First-principles data

At the r2SCAN+rVV10, against HSE06's band edges level, a hydrogen interstitial defect (Hᵢ) in SnBr₂ in Pnma shows an ionization energy of the deepest defect level, measured from the nearer band edge of 1.54 eV, a donor level below the CBM of 1.54 eV, an acceptor level above the VBM of 1.60 eV and a H⁺ interstitial formation energy at the valence band edge of 0.19 eV.
According to a hydrogen-like model (on r2SCAN+rVV10's band mass), sodium at the cadmium position (NaCd) in AlCd₂AgTe₄ in I4̄2m (remark: a hydrogen-like estimate) has an ionization energy of the deepest defect level, measured from the nearer band edge of 0.06 eV and an acceptor level above the VBM of 0.06 eV.
According to r2SCAN, against HSE06's band edges, an iron interstitial defect (Feᵢ) in ordered Sn₀.₇₅Ge₀.₂₅O₂ in Immm has an ionization energy of the deepest defect level, measured from the nearer band edge of 1.10 eV.
According to r2SCAN+rVV10, against HSE06's band edges, phosphorus at the tellurium position (PTe) in Te₇O₆F₃₀ in R3̄ has an ionization energy of the deepest defect level, measured from the nearer band edge of 2.11 eV, a defect emission peak energy of 1.59 eV and a classical barrier for nonradiative carrier capture of 0.58 eV.